AgAlS4Si (space group I-4) (T = 600 K) was studied in r²SCAN, where its lattice thermal conductivity within one 100 nm grain (a) equals 0.94 W/(m K), its lattice thermal conductivity within one 100 nm grain (b) equals 0.94 W/(m K) and its lattice thermal conductivity within one 100 nm grain (c) equals 1.0 W/(m K).